Crystal & Space group & Method & Result \\
\hline
YHfCu4 & P4/mmm & r2SCAN meta-GGA & interband contribution to ε2 at 0.5 eV 27; interband contribution to ε2 at 0.75 eV 22; interband contribution to ε2 at 1 eV 24; interband contribution to ε2 at 1.25 eV 26; interband contribution to ε2 at 1.5 eV 19; interband contribution to ε2 at 2 eV 22 \\
NiPt & P-6m2, #187 & r2SCAN meta-GGA & interband contribution to ε2 at 3 eV 12; interband contribution to ε2 at 5 eV 4.9 \\
CuAl6Si2 & P-62m, #189 & r2SCAN meta-GGA & interband contribution to ε2 at 3 eV 22; interband contribution to ε2 at 5 eV 3.8 \\
NdCo2B2 & P21/c, #14 & r2SCAN meta-GGA & interband contribution to ε2 at 0.5 eV 59; interband contribution to ε2 at 0.75 eV 38; interband contribution to ε2 at 1 eV 33; interband contribution to ε2 at 1.25 eV 27; interband contribution to ε2 at 1.5 eV 29; interband contribution to ε2 at 2 eV 21 \\